First-principles data

Experimentally, Mg2SnO4 (Fd-3m) has a density of 4.74 g/cm³. Mg2SnO4 (I4/mmm) was studied in r2SCAN+rVV10, where its mass per unit volume equals 5.03 g cm⁻³ and its cohesive energy (E_coh) equals 5.09 eV per atom. Within r2SCAN+rVV10, glassy Al–Hf–O (22.6 at.% Al, 14.5 at.% Hf and 62.9 at.% O) (remark: a learned potential made the glass) is found to have a mass density ρ_m of 6.095 g cm⁻³, a Young's modulus of 157.567 GPa, an average coordination number of the cations of 5.282, a mean bond distance of 1.946 Å and a formation energy of -3.431 eV per atom. Be₄Si₁₁H₂₁ (#2) was studied in r²SCAN, where its mass per unit volume equals 1.10 g cm⁻³, its energy relative to competing phases equals 46 meV atom⁻¹ and its cohesive energy (E_coh) equals 3.20 eV per atom. Within r²SCAN, Ta2Mn3Cu (P63/mmc) is found to have a mass per unit volume of 11.46 g cm⁻³, an energy relative to competing phases of 83 meV atom⁻¹, a cohesive energy (E_coh) of 4.95 eV per atom and a Fermi-level density of states of 0.84 per eV per atom. Ga₃AlSb₄ (#156) was studied in r²SCAN, where its mass per unit volume equals 5.179 g cm⁻³, its mean distance to the closest neighbouring atom equals 2.657 Å, its a equals 4.330 Å, its c-axis length equals 14.28 Å and its mean bond length between the Sb site and its 4 nearest neighbours equals 2.660 Å. Within r2SCAN+rVV10, amorphous Sn53Zn24Ga23 oxide (remark: a learned potential made the glass) is found to have a mass density ρ_m of 6.180 g cm⁻³, a Young's modulus of 122.547 GPa, an average coordination number of the cations of 5.199, a mean bond distance of 2.020 Å and a formation energy of -1.775 eV per atom. Within r²SCAN, La₅Pb₃P (#193) is found to have a mass per unit volume of 7.55 g cm⁻³, an energy relative to competing phases of -6 meV atom⁻¹, a cohesive energy (E_coh) of 4.57 eV per atom and a Fermi-level density of states of 0.16 per eV per atom. Hf₃MoS₅Te₃ (#156) was studied in rev-vdW-DF2, where its mass per unit volume equals 6.928 g cm⁻³, its mean distance to the closest neighbouring atom equals 2.594 Å, its a equals 3.615 Å, its c-axis length equals 24.87 Å and its mean bond length between the Mo site and its 3 nearest neighbours equals 2.445 Å. Ti₂ZnGa (#123) was studied in r²SCAN, where its mass per unit volume equals 6.17 g cm⁻³. Within r²SCAN, TaWN (P4/nmm) is found to have a mass per unit volume of 16.88 g cm⁻³, a cohesive energy (E_coh) of 7.73 eV per atom and a Fermi-level density of states of 0.22 per eV per atom. glassy GeAsTe (atomic ratio Ge:As:Te = 9:18:73) was studied in r2SCAN+rVV10 (remark: a learned potential made the glass), where its mass density ρ_m equals 5.441 g cm⁻³, its Young's modulus equals 19.681 GPa, its average CN equals 2.440, its mean bond distance equals 2.698 Å and its formation energy equals 0.098 eV per atom. Mn₅Pd (#123) was studied in PBEsol (remark: doubtful), where its mass per unit volume equals 9.152 g cm⁻³, its mean distance to the closest neighbouring atom equals 2.468 Å, its a equals 2.573 Å, its c-axis length equals 10.44 Å and its mean bond length between the Mn site and its 12 nearest neighbours equals 2.519 Å. Y₂CoRu₃ (#166) was studied in r²SCAN, where its mass per unit volume equals 8.72 g cm⁻³, its energy relative to competing phases equals 12 meV atom⁻¹, its cohesive energy (E_coh) equals 5.57 eV per atom and its Fermi-level density of states equals 0.66 per eV per atom. Y2Au2ZnHg2 (P-1) (P-1 order with 25% unlike pairs) was studied in PBEsol, where its mass per unit volume equals 11.73 g cm⁻³, its mean distance to the closest neighbouring atom equals 2.760 Å, its a equals 5.400 Å, its unit cell dimension b equals 7.536 Å and its c-axis length equals 8.232 Å. Ba3Ir (P63/mcm) was studied in r²SCAN, where its mass per unit volume equals 4.89 g cm⁻³, its energy relative to competing phases equals 29 meV atom⁻¹, its cohesive energy (E_coh) equals 3.51 eV per atom and its Fermi-level density of states equals 0.77 per eV per atom. Within r²SCAN, Rb₂Ti₂C₉S₄ (#164) is found to have a mass per unit volume of 2.64 g cm⁻³, an energy relative to competing phases of 71 meV atom⁻¹, a cohesive energy (E_coh) of 6.07 eV per atom and a Fermi-level density of states of 0.28 per eV per atom.